Calculated properties

| formula | space group | functional | remark | result |
|---|---|---|---|---|
| Na7Co2O6 | C2/c | rVV10 | in its own antiferromagnetic order | net moment m per formula unit 0.00 μB |
| SrPtGe | Pnma | DFT (r2SCAN) | - | magnetic moment 0.00 μB per formula unit |
| Mg7Cd8SnSi16P32 | P2 | r2SCANh | - | total spin moment per formula unit 0.00 μB |
| Pr2Ni2Cd | P4/mbm | DFT (r2SCAN) | 4f moments left out | net magnetic moment 0.00 μB per formula unit |
| Gd3Ni6Al2 | Im-3m | DFT (r2SCAN) | - | total magnetic moment 22.45 μB per formula unit |
| K2TlSbO3 | R3 | r2SCAN+rVV10 | - | net moment m per formula unit 0.00 μB |
| NaAsTe2 | R-3m | DFT (r2SCAN) | - | total spin moment 0.00 μB per formula unit |
| lead phosphate | C2/c | DFT (r2SCAN) | - | magnetic moment per formula unit 0.00 μB |
| ScTiH3 | R3m | DFT (r2SCAN) | - | net moment m per formula unit 0.00 μB |
| Sillén-type BaBiO2Br | Cmcm | r2SCAN+rVV10 | - | total magnetic moment per formula unit 0.00 μB |
| Na3Ni2AlO6 | C2 | r2SCAN+U | - | magnetic moment per formula unit 0.00 μB |
| MnTiNbAu | P4mm | rSCAN | another spin order may be lower | magnetic moment 2.77 μB/formula unit |
| MgSb5 | P-3m1 | r2SCAN+rVV10 | - | magnetic moment 0.00 μB/formula unit |
| La5IrSe4 | I4/m | DFT (r2SCAN) | - | magnetic moment 0.00 μB/formula unit |
| AgMgInTe3 | Cm | DFT (r2SCAN) | - | total magnetic moment 0.00 μB per formula unit |
| Ca4Ga5As | Amm2 | DFT (r2SCAN) | - | magnetic moment 0.00 μB/formula unit |
| nickel dioxide | I4/m | r2SCAN+U | - | net magnetic moment 0.00 μB per formula unit |
| brownmillerite Ca2Co2O5 | Ima2 | DFT (r2SCAN) | - | magnetic moment 1.59 μB per formula unit |
| Ta2Co2Pd | P4/mbm | DFT (r2SCAN) | - | magnetic moment 0.00 μB per formula unit |
| NaHgSb | P6_3/mmc | DFT (r2SCAN) | - | total magnetic moment 0.00 μB/formula unit |
| Pb2CdFeO4 | Pmmm | DFT-PBE | another spin order may be lower | total magnetic moment per formula unit 3.14 μB |
| BaZnAs2O7 | P2_1/c | DFT (r2SCAN) | - | magnetic moment per formula unit 0.00 μB |
| YZn2 | Imma | DFT-PBE | - | total spin moment per formula unit 0.00 μB |
| SrPd4Si2 | P4_2/mnm | DFT (r2SCAN) | - | magnetic moment 0.00 μB per formula unit |